DFT results

* BaO$_7$Te$_2$Zn [Ama2]: r²SCAN average net Bader charge per Ba atom 1.68 e, average net Bader charge per Zn atom 1.39 e, average net Bader charge per Te atom 2.86 e, average net Bader charge per O atom -1.26 e
* NASICON O$_{12}$P$_3$Ti$_2$: r²SCAN average net Bader charge per Ti atom 2.49 e, average net Bader charge per P atom 3.92 e, average net Bader charge per O atom -1.39 e
* F$_7$H$_5$K$_2$ [P2$_1$/c]: r²SCAN average net Bader charge per K atom 0.92 e, average net Bader charge per H atom 0.74 e, average net Bader charge per F atom -0.79 e
* AlCs$_2$F$_6$Tl [Fm$\bar{3}$m]: r²SCAN average net Bader charge per Cs atom 0.92 e, average net Bader charge per Tl atom 0.88 e, average net Bader charge per Al atom 2.63 e, average net Bader charge per F atom -0.89 e
* YZn$_{11}$ [I4$_1$/amd]: r²SCAN average net Bader charge per Y atom 1.66 e, average net Bader charge per Zn atom -0.15 e
* AuCr$_2$Pd$_9$ [P4/mmm]: r²SCAN average net Bader charge per Cr atom 1.04 e, average net Bader charge per Pd atom -0.21 e, average net Bader charge per Au atom -0.18 e
* InLa$_3$Li$_3$Si$_2$ [P$\bar{6}$2m]: r²SCAN average net Bader charge per Li atom 0.85 e, average net Bader charge per La atom 1.35 e, average net Bader charge per In atom -2.26 e, average net Bader charge per Si atom -2.17 e
* MgH$_2$P$_2$O$_6$·4H$_2$O [P$\bar{1}$]: r²SCAN+rVV10 average net Bader charge per Mg atom 1.79 e, average net Bader charge per H atom 0.64 e, average net Bader charge per P atom 3.05 e, average net Bader charge per O atom -1.43 e